Calculations on the (1 1 1) surface of AgCr<sub>2</sub>S<sub>4</sub> [#227] (a half-occupied layer of S termination above S) with DFT-r2SCAN yield a WF of 6.02 eV. Calculations on TiNb<sub>2</sub>Pt [#40] with DFT-r2SCAN yield a ħω_p of 3.28 eV, a Fermi-surface rms average of v<sub>F</sub> of 3.45 ×10⁵ m/s, an interconnect figure of merit ρλ of 16.7 ×10⁻¹⁶ Ω m², a ħω_p,min of 3.11 eV, a maximum plasma frequency of 3.39 eV and a figure of merit ρλ along the optimal transport axis of 15.5 ×10⁻¹⁶ Ω m². Calculations on C<sub>24</sub>H<sub>30</sub>F<sub>8</sub>N<sub>2</sub>O<sub>6</sub> [#2] with r²SCAN+rVV10 yield a 2p orbital population per C atom (occupied states) of 2.6, an occupied C 2p band centre relative to the VBM of -6.01 eV, a 1s orbital population per H atom (occupied states) of 0.7, an occupied H 1s band centre relative to the VBM of -5.92 eV, a 2p orbital population per O atom (occupied states) of 4.4 and an occupied O 2p band centre relative to the VBM of -4.12 eV. Calculations on RbBaVS<sub>4</sub> [#11] with r²SCAN+rVV10 yield a B/G ratio of 1.83, a P-wave velocity V<sub>P</sub> of 3.14 km s⁻¹, a speed of sound (transverse waves) of 1.77 km s⁻¹, a Debye-averaged speed of sound of 1.97 km s⁻¹, a Debye temperature of 192 K and a minimum lattice thermal conductivity κ<sub>min</sub> of 0.40 W/mK. With DFT-r2SCAN, we obtain for Ba<sub>2</sub>Ca<sub>6</sub>Rh [#225] an Im ε<sub>inter</sub> at ħω = 3 eV of 4.0 and an Im ε<sub>inter</sub> at ħω = 5 eV of 2.8. Calculations on the point defect v<sub>Te</sub> in MoTeO<sub>6</sub> [#148] (chemical potential limit: equilibrium with host decomposition phases) with r²SCAN with HSE06 band edges (remark: further charges may be stable) yield a formation energy in the -6 charge state with the Fermi level at the valence band maximum of 15.48 eV. With DFT-r2SCAN, we obtain for CaRh<sub>3</sub>Zn<sub>2</sub> [#191] an EFG tensor eigenvalue V<sub>zz</sub> for Ca of 0.11 ×10²¹ V/m², a calcium electric field gradient (EFG) asymmetry parameter of 0.00, a magnitude of C<sub>Q</sub>(Ca) of 0.110 MHz, a highest nuclear quadrupole resonance frequency of calcium of 0.024 MHz, an EFG tensor eigenvalue V<sub>zz</sub> for Rh of 7.09 ×10²¹ V/m² and a rhodium electric field gradient (EFG) asymmetry parameter of 0.54. With DFT-r2SCAN, we obtain for TaCrP [#189] a mean net atomic charge of Ta from Bader analysis of 1.18 e, a mean net atomic charge of Cr from Bader analysis of 0.50 e and a mean net atomic charge of P from Bader analysis of -1.68 e. With DFT-HSE06, we obtain for PbGe<sub>4</sub>C [#119] (under 3 GPa) a theoretical energy band gap of 0.00 eV. With rVV10, we obtain for Cd3GeI8 [R-3m] (+1% biaxial strain in the (0001) plane) an E(ε) − E(0) of 1.033 meV per atom and a mean biaxial stress (tension positive) of 0.444 GPa. With DFT-r2SCAN, we obtain for Sc5CAs2 [Pbam] a magnetization M of 0.00 μB/atom. Calculations on CsLuSe2 [R-3m] (at 600 K) with r²SCAN+rVV10 yield an a-axis κ<sub>ph</sub> within one 100 nm crystallite of 1.3 W/mK, a lattice thermal conductivity κ<sub>L</sub> of an individual 100 nm crystallite along the b axis of 1.3 W/mK and a single-grain lattice thermal conductivity κ<sub>l</sub> (c axis, 100 nm grain) of 0.90 W/mK. Calculations on the (1 1 0) surface of MgHfNiCu [#216] (film thickness 8.8 Å) with DFT (LDA) (remark: doubtful: it includes the strain energy of another functional's geometry) yield an E<sub>surf</sub> of 2.01 J m-2. With DFT-PBEsol, we obtain for Ta<sub>2</sub>NbTe<sub>4</sub> [#6] a formation enthalpy of -0.39 eV atom⁻¹. With DFT-r2SCAN, we obtain for Ti<sub>2</sub>IrB<sub>2</sub> [#127] an optical reflectivity R at 450 nm of 45 %, an optical reflectivity R at 550 nm of 51 %, an optical reflectivity R at 633 nm of 59 % and an optical reflectivity R at 650 nm of 59 %. Calculations on Ta5S8 [P312] with r²SCAN+rVV10 yield a magnetization M of 0.00 μB/atom. Calculations on Mg<sub>3</sub>Cr<sub>2</sub>O<sub>8</sub> [#20] with r²SCAN+U yield a c-axis electron effective mass of 9.4 m_e, a m<sub>e</sub>*[100] of 19 m_e and a m<sub>e</sub>*[010] of 42 m_e. Calculations on the point defect Mo<sub>i</sub> in ZrMo<sub>2</sub>O<sub>8</sub> [#12] with r²SCAN+rVV10 with HSE06 band edges (remark: further charges may be stable) yield a (+2/+3) thermodynamic transition level above the valence band edge of 2.89 eV, a (+2/+3) thermodynamic transition level below the conduction band edge of 1.40 eV, a (+1/+2) thermodynamic transition level above the valence band edge of 2.99 eV, a (+1/+2) thermodynamic transition level below the conduction band edge of 1.30 eV, a (0/+1) thermodynamic transition level above the valence band edge of 4.02 eV and a (0/+1) thermodynamic transition level below the conduction band edge of 0.27 eV. Calculations on the Sc<sub>2</sub>O<sub>3</sub>(110)/Au(111) interface with r²SCAN+rVV10 with HSE06 band edges yield an n-type SBH of 3.22 eV. Calculations on Y<sub>12</sub>InGa<sub>6</sub> [#204] with DFT-r2SCAN yield a partial DOS of Y 4d states at E<sub>F</sub> per eV and Y atom of 0.68, a partial DOS of In 5s states at E<sub>F</sub> per eV and In atom of 0.023, a partial DOS of In 5p states at E<sub>F</sub> per eV and In atom of 0.19, a partial DOS of Ga 4s states at E<sub>F</sub> per eV and Ga atom of 0.005 and a partial DOS of Ga 4p states at E<sub>F</sub> per eV and Ga atom of 0.61. With DFT-r2SCAN, we obtain for SrCu2Ge [P63/mmc] a CIELAB lightness L* of 76, a CIE 1976 a* coordinate of 6, a colour coordinate b* of 5 and a C* (CIELAB color) of 8. Calculations on PtPdPb [#12] with DFT-r2SCAN yield a lowest optical-branch frequency at the BZ center (negative for an imaginary mode) of 48.06 cm-1. Calculations on CsGdCdSe3 [Cmcm] (at 300 K) with r²SCAN+rVV10 yield a κ<sub>L</sub>,a of 2.0 W/mK, a b-axis lattice thermal conductivity of 0.61 W/mK and a lattice thermal conductivity along the c axis of 1.3 W/mK. With r²SCAN shifted to the HSE06 gap, we obtain for CsTlRhF6 [P312] a threshold energy for direct absorption of 10 per micrometer of 0.97 eV.